{"formula": "Sc4Sb3Se", "sg": "Cmmm", "xc": "r²SCAN", "photon-energy span of the hyperbolic band [eV]": 0.00, "C* (CIE L*C*h)": 1, "lightness index L*": 69, "red–green coordinate a*": 0.00, "b* value": 0.0, "lowest of the three principal plasma energies [eV]": 3.42}
{"formula": "NbOsB", "sg": "Pbam", "xc": "r²SCAN", "photon-energy span of the hyperbolic band [eV]": 0.00, "C* (CIE L*C*h)": 1, "lightness index L*": 79, "red–green coordinate a*": 0.00, "b* value": -1, "lowest of the three principal plasma energies [eV]": 1.65}
{"formula": "Mg5Zn6", "sg": "Cmmm", "xc": "r²SCAN", "photon-energy span of the hyperbolic band [eV]": 0.00, "C* (CIE L*C*h)": 2, "lightness index L*": 92, "red–green coordinate a*": -1, "b* value": -2, "lowest of the three principal plasma energies [eV]": 5.50}
{"formula": "Mg4Pt2GaGe", "sg": "P-4m2", "xc": "r²SCAN", "photon-energy span of the hyperbolic band [eV]": 0.00, "C* (CIE L*C*h)": 3, "lightness index L*": 79, "red–green coordinate a*": 1, "b* value": -3, "lowest of the three principal plasma energies [eV]": 3.67}